Calculated properties

With r2SCAN, we obtain for the (0001) surface of MgMn3Te6 (P-31c) an electron work function of 4.6 eV.

Calculations on the (0001) surface of CNTi2 (R-3m) (terminated by a half layer of N over Ti) with r2SCAN yield an electron work function of 5.2 eV.

With r2SCAN, we obtain for the (010) surface of Ca2Pd2Si (Fdd2) (terminated by a half layer of Ca over Si) an electron work function of 3.2 eV.

With HSE12, we obtain for the (11-20) surface of F2NiPt (R-3m) (8.4 Å thick film) (remark: doubtful: this k-mesh is coarse for a metal) an electron work function of 4.1 eV.

Calculations on the (0001) surface of Ba5Ga5Sn (P-6m2) (terminated by a half layer of Ba over BaSn) with r2SCAN yield an electron work function of 2.0 eV.

With r2SCAN, we obtain for the (0001) surface of Al2N3Ti5 (R-3m) (terminated by Al over Ti, N and Ti) an electron work function of 4.0 eV.

With r2SCAN, we obtain for the (121) surface of MgRh4 (I4/m) (terminated by MgRh4 over MgRh4) an electron work function of 4.6 eV.

With r2SCAN, we obtain for the (111) surface of BMoTi (Cmcm) an electron work function of 4.5 eV.

Calculations on the (10-2) surface of FeCo6In3 (P21/m) with r2SCAN yield an electron work function of 4.6 eV.

With r²SCAN+rVV10, we obtain for the (10-12) surface of Se3Sn2Tl (P-3m1) an electron work function of 4.2 eV.

With r2SCAN, we obtain for the (102) surface of BMoNi (Pnma) (spin-unpolarized) an electron work function of 4.4 eV.

Calculations on the (100) surface of MnPtO4 (I41md) with r2SCAN yield an electron work function of 7.1 eV.